{"formula": "Ag2SiTe3", "sg": "Cc", "case": "holes", "xc": "HSE06+SOC", "Seebeck coefficient at 600 K and a carrier concentration of 1e+18 cm⁻³ [uV/K]": 556, "Seebeck coefficient at 600 K and a carrier concentration of 1e+19 cm⁻³ [uV/K]": 362, "Seebeck coefficient at 600 K and a carrier concentration of 1e+20 cm⁻³ [uV/K]": 194, "Seebeck coefficient at 600 K and a carrier concentration of 1e+21 cm⁻³ [uV/K]": 78}
{"formula": "monoclinic ordered Sc2Se0.5S2.5", "sg": "C2/m", "case": "holes", "xc": "r²SCAN+SOC", "remark": "The undoped crystal's own electrons and holes change the coefficient by 10 μV/K or more up to 10¹⁹ per cm³ at 600 K and up to 10²⁰ at 900 K, and the second set's often at heavier doping and lower temperature too. Those values, of which some even have their sign reversed, hang on the gap, and on giving electrons and holes the same relaxation time. r2SCAN usually makes a gap too narrow. HSE06 gives these bands a gap of 0.95 eV", "Seebeck coefficient at 600 K and a carrier concentration of 1e+18 cm⁻³ [uV/K]": -86, "Seebeck coefficient at 600 K and a carrier concentration of 1e+19 cm⁻³ [uV/K]": 364, "Seebeck coefficient at 600 K and a carrier concentration of 1e+20 cm⁻³ [uV/K]": 269, "Seebeck coefficient at 600 K and a carrier concentration of 1e+21 cm⁻³ [uV/K]": 111}
{"formula": "monoclinic ordered Mg0.5Hg0.5O", "sg": "C2/c", "case": "holes", "xc": "r²SCAN+SOC", "Seebeck coefficient at 600 K and a carrier concentration of 1e+18 cm⁻³ [uV/K]": 720, "Seebeck coefficient at 600 K and a carrier concentration of 1e+19 cm⁻³ [uV/K]": 522, "Seebeck coefficient at 600 K and a carrier concentration of 1e+20 cm⁻³ [uV/K]": 326, "Seebeck coefficient at 600 K and a carrier concentration of 1e+21 cm⁻³ [uV/K]": 148}
{"formula": "AuIrSe2", "sg": "R-3m", "case": "holes", "xc": "r²SCAN+SOC", "remark": "The undoped crystal's own electrons and holes change the coefficient by 10 μV/K or more up to 10¹⁸ per cm³ at 600 K and up to 10¹⁹ at 900 K, and the second set's often at heavier doping and lower temperature too. Those values, of which some even have their sign reversed, hang on the gap, and on giving electrons and holes the same relaxation time. r2SCAN usually makes a gap too narrow. HSE06 gives these bands a gap of 1.40 eV", "Seebeck coefficient at 600 K and a carrier concentration of 1e+18 cm⁻³ [uV/K]": 644, "Seebeck coefficient at 600 K and a carrier concentration of 1e+19 cm⁻³ [uV/K]": 492, "Seebeck coefficient at 600 K and a carrier concentration of 1e+20 cm⁻³ [uV/K]": 294, "Seebeck coefficient at 600 K and a carrier concentration of 1e+21 cm⁻³ [uV/K]": 107}
{"formula": "triclinic La2SiO4(CO3)", "sg": "P-1", "case": "electrons", "xc": "r²SCAN+SOC", "remark": "The electrons are so heavy that they may hop rather than move in bands, which the calculation assumes", "Seebeck coefficient at 600 K and a carrier concentration of 1e+18 cm⁻³ [uV/K]": -804, "Seebeck coefficient at 600 K and a carrier concentration of 1e+19 cm⁻³ [uV/K]": -605, "Seebeck coefficient at 600 K and a carrier concentration of 1e+20 cm⁻³ [uV/K]": -407, "Seebeck coefficient at 600 K and a carrier concentration of 1e+21 cm⁻³ [uV/K]": -209}
{"formula": "hexagonal LuCuSn", "sg": "P63mc", "case": "electrons", "xc": "r²SCAN+SOC", "remark": "The undoped crystal's own electrons and holes change the coefficient by 10 μV/K or more up to 10²¹ per cm³ at 300 K, up to 10²¹ at 600 K and up to 10²¹ at 900 K, and the second set's often at heavier doping and lower temperature too. Those values hang on the overlap, and on giving electrons and holes the same relaxation time. r2SCAN can close a real gap. HSE06 gives these bands no gap", "Seebeck coefficient at 600 K and a carrier concentration of 1e+18 cm⁻³ [uV/K]": -22, "Seebeck coefficient at 600 K and a carrier concentration of 1e+19 cm⁻³ [uV/K]": -22, "Seebeck coefficient at 600 K and a carrier concentration of 1e+20 cm⁻³ [uV/K]": -22, "Seebeck coefficient at 600 K and a carrier concentration of 1e+21 cm⁻³ [uV/K]": -21}
{"formula": "tetragonal AgMgInF6", "sg": "P42nm", "case": "holes", "xc": "HSE06+SOC", "Seebeck coefficient at 600 K and a carrier concentration of 1e+18 cm⁻³ [uV/K]": 832, "Seebeck coefficient at 600 K and a carrier concentration of 1e+19 cm⁻³ [uV/K]": 634, "Seebeck coefficient at 600 K and a carrier concentration of 1e+20 cm⁻³ [uV/K]": 435, "Seebeck coefficient at 600 K and a carrier concentration of 1e+21 cm⁻³ [uV/K]": 232}
{"formula": "Ta2Ru3Sn2", "sg": "R3m", "case": "holes", "xc": "r²SCAN+SOC", "remark": "The undoped crystal's own electrons and holes change the coefficient by 10 μV/K or more up to 10¹⁹ per cm³ at 600 K and up to 10¹⁹ at 900 K, and the second set's often at heavier doping and lower temperature too. Those values hang on the gap, and on giving electrons and holes the same relaxation time. HSE06 gives these bands a gap of 0.84 eV", "Seebeck coefficient at 600 K and a carrier concentration of 1e+18 cm⁻³ [uV/K]": 172, "Seebeck coefficient at 600 K and a carrier concentration of 1e+19 cm⁻³ [uV/K]": 433, "Seebeck coefficient at 600 K and a carrier concentration of 1e+20 cm⁻³ [uV/K]": 258, "Seebeck coefficient at 600 K and a carrier concentration of 1e+21 cm⁻³ [uV/K]": 94}